Simulation summary

Compound & Space group & Functional & Result \\
\hline
orthorhombic In$_2$Al$_2$As$_3$P & No. 25 & PBEsol & unit-cell volume 197.2 Å³; number of formula units Z 1 \\
rhombohedral Ba(BH$_4$)Br & No. 160 & r²SCAN & unit-cell volume (hexagonal axes, 21 atoms) 334.7 Å³ \\
monoclinic Sn$_2$GeSb & No. 8 & PBEsol & unit-cell volume (8 atoms) 200.5 Å³; volume per atom 25.06 Å³ \\
tetragonal Nb$_5$Sb$_4$ & No. 87 & r²SCAN & unit-cell volume (18 atoms) 386.3 Å³ \\
rhombohedral ordered Sn$_{0.5}$Si$_{0.125}$Ge$_{0.375}$ & No. 160 & SCAN & unit-cell volume (hexagonal axes) 682.5 Å³; number of atoms in the cell 24; volume per atom 28.44 Å³ \\
tetragonal Tl$_2$SeCl$_4$Br$_2$ & No. 139 & HSE06 & unit-cell volume (Z = 2) 536.9 Å³ \\
CaZn2Sb2 & P-3m1 & r2SCAN+rVV10 & unit-cell volume 125.5 Å³; number of atoms in the cell 5 \\
orthorhombic Mn$_2$Ni & No. 71 & r2SCAN+rVV10 & unit-cell volume 77.22 Å³; number of formula units Z 2 \\
breithauptite (nickel antimonide) & No. 194 & PBE & unit-cell volume (Z = 2) 70.27 Å³ \\
cubic antiperovskite Ca$_3$GeO & - & LDA & unit-cell volume 97.61 Å³; number of atoms in the cell 5 \\
trigonal Rb$_2$NaRhH$_6$ & No. 164 & BLYP & unit-cell volume (10 atoms) 194.4 Å³ \\
tetragonal Ru$_2$CuAl$_3$ & No. 123 & r²SCAN & unit-cell volume 79.19 Å³; number of atoms in the cell 6 \\